* PbZrO3 (space group Cm), holes: r²SCAN + SOC maximum power factor divided by relaxation time at room temperature with a Seebeck coefficient magnitude of at least 100 μV/K 9.2 ×10¹⁰ W/(m K² s)
* Ga2Cu2TeSe3 (space group C2, no. 5), hole transport: HSE06 + SOC maximum power factor divided by relaxation time at room temperature with a Seebeck coefficient magnitude of at least 100 μV/K 6.2 ×10¹⁰ W/(m K² s), maximum power factor divided by relaxation time at 600 K with a Seebeck coefficient magnitude of at least 100 μV/K 26 ×10¹⁰ W/(m K² s)
* Bi2YO4Cl (space group P4/mmm, no. 123), hole transport: r²SCAN + SOC maximum power factor divided by relaxation time at room temperature with a Seebeck coefficient magnitude of at least 100 μV/K 11 ×10¹⁰ W/(m K² s)
* β-K2CO3 (space group C2/c), holes: r²SCAN + SOC (remark: The holes are so heavy that they may hop rather than move in bands, which the calculation assumes) maximum PF/τ at room temperature 14 ×10¹⁰ W/(m K² s), maximum PF/τ at 600 K 15 ×10¹⁰ W/(m K² s), maximum PF/τ at 900 K 12 ×10¹⁰ W/(m K² s)